Au(001)/BN(0001) (layered boron nitride type) stack
functional: r2SCAN+rVV10 with HSE06 band edges
electron barrier: 3.54 eV

Ti(0001)/WSe₂(0001) contact
functional: r2SCAN+rVV10 with HSE06 band edges
remark: this method failed a lab check: a barrier's change between two metals on one substrate
electron barrier: 0.671 eV
hole barrier: 0.744 eV

TiC/AlGaN₂(101̄0) Schottky junction
functional: r2SCAN with HSE06 band edges
remark: this method failed its lab check
electron barrier: 1.44 eV
hole barrier: 2.74 eV

amorphous Zr0.8Al0.2O1.38N0.35 on Ge
functional: r2SCAN with hybrid band edges
remark: a learned potential made the glass; this method failed its lab check
electron barrier: 1.88 eV
hole barrier: 1.919 eV

Be₀.₉La₀.₁O₁.₀₅/GaN interface
functional: r2SCAN with hybrid band edges
remark: a learned potential made the glass; this method failed a lab check: barrier for electrons
electron barrier: 2.615 eV

ErH2 on AlAs(110)
functional: r2SCAN with HSE06 band edges
remark: this method failed its lab check; 4f levels left out
electron barrier: 0.66 eV
hole barrier: 1.33 eV

Ta₂Si(101)/ferroelectric orthorhombic HfO₂(110) contact
functional: r2SCAN+rVV10 with HSE06 band edges
remark: this method failed a lab check: a barrier's change between two metals on one substrate
electron barrier: 2.10 eV
hole barrier: 3.94 eV

Al₀.₅Ta₀.₅O₁.₄₅N₀.₃₆/GaN interface
functional: r2SCAN with hybrid band edges
remark: a learned potential made the glass; this method failed a lab check: barrier for electrons
electron barrier: 1.234 eV